At the r²SCAN level, BiGd3O7 [Cmcm] shows an effective electron mass in the b direction of 0.69 m_0, an electron effective mass me* along the a direction of 0.71 m_0 and an electron effective mass along the c axis of 0.80 m_0.

At the r2SCAN+U level, MgCrP2O7 [P-1] shows a me* (7° from [100]) of 2.0 m_0 and an effective mass of electrons at an angle of 15° to the crystallographic b axis of 3.6 m_0.